Computed values

Compound & Symmetry & Theory & Result \\
\hline
RbLiSnBr5Cl & P1 & AM05 & unit cell volume (9 atoms) 322.5 Å³ \\
Sc2InO & R-3m & hybrid DFT (HSE06) & volume of the conventional unit cell (hexagonal axes, 12 atoms) 200.5 Å³ \\
RbYV2O6 & P4/mmm & PET-OMat-S (machine-learned potential) & cell volume V (10 atoms) 118.5 Å³ \\
CdHgSe2 & P-4m2 & DFT-PBEsol & conventional cell volume 114.6 Å³; number of formula units Z 1 \\